{"compound": "SrMn2NiAs2", "space_group": "P2/c", "method": "r2SCAN", "density ρ [g/cc]": 5.97, "signed distance to the hull of all other phases (positive above) [meV/atom]": 156, "energy of cohesion [eV per atom]": 3.74, "Fermi-level density of states [per eV per atom]": 0.29}
{"compound": "Rb2HfF6", "space_group": "Fm-3m", "method": "HSE06", "calculated minimum vertical gap between the valence and conduction bands [eV]": 9.35}
{"compound": "Na2AgCd5", "space_group": "I4/mmm", "method": "isotropic Eliashberg theory in PBEsol", "superconducting Tc within the isotropic approximation to Eliashberg theory [K]": 0.5}
{"compound": "GdIr3B2", "space_group": "P6/mmm", "method": "r2SCAN", "density ρ [g/cc]": 15.62, "energy of cohesion [eV per atom]": 7.03, "Fermi-level density of states [per eV per atom]": 0.14}